First-principles data

| Compound | Space group | Method | Result |
|---|---|---|---|
| TiGe | Immm, No. 71 | HSE06 | cell volume 281.8 Å³; number of atoms in the cell 16 |
| TaW2MoP4 | C2 | optB88-vdW | cell volume (Z = 2) 241.3 Å³; volume per atom 15.08 Å³ |
| TiWN<sub>2</sub> | Pmm2, No. 25 | r2SCAN | cell volume 39.53 Å³; number of formula units Z 1; volume per atom 9.882 Å³ |
| Fe<sub>2</sub>Pt<sub>3</sub>Ni | P4/mmm, No. 123 | PBEsol | cell volume 79.33 Å³; number of formula units Z 1 |
| Ti2Au2AlTl | P-4m2 | MS1 | cell volume 118.7 Å³; number of atoms in the cell 6; volume per atom 19.78 Å³ |
| ScFePd<sub>6</sub> | P4/mmm, No. 123 | r2SCAN | cell volume 120.3 Å³; number of formula units Z 1 |
| Ti<sub>2</sub>Sn<sub>3</sub>S<sub>10</sub> | P-3m1, No. 164 | HSE06+D3(BJ) | cell volume 305.0 Å³; number of atoms in the cell 15 |
| ScAlN<sub>2</sub> | R-3m, No. 166 | r²SCANh | cell volume (hexagonal axes) 117.1 Å³; number of formula units Z 3; volume per atom 9.760 Å³ |
| UPt<sub>4</sub>Cu | F-43m, No. 216 | r2SCAN | cell volume (Z = 4) 410.0 Å³; volume per atom 17.08 Å³ |
| Sc<sub>2</sub>GeS<sub>4</sub> | R-3m, No. 166 | rVV10 | cell volume (hexagonal axes, 21 atoms) 489.4 Å³ |
| silver lanthanum tungstate | I-4, No. 82 | HSE06 | cell volume 342.2 Å³; number of atoms in the cell 24; volume per atom 14.26 Å³ |
| Li<sub>2</sub>SrSnSe<sub>4</sub> | I-42m, No. 121 | rMS-RPBEl | cell volume 429.2 Å³; number of atoms in the cell 16 |